First-principles data

Task: estimate the EV93 result for the (100) surface of CaYZn4 (Immm) (4.4 Å film).
Answer: work function 3.06 eV

Task: estimate the DFT (LDA) result for a sheet of W2ReS5Se (Cm) (1 layer) (remark: doubtful).
Answer: work function 4.55 eV

Task: estimate the DFT (r2SCAN) result for the (10-11) surface of LaNiCuAl (R3m) (ending in Al over Ni).
Answer: work function 4.17 eV

Task: estimate the DFT (r2SCAN) result for a (100)-oriented HfPdGe surface (P2_1/m) (terminated by Hf over Pd).
Answer: work function 3.52 eV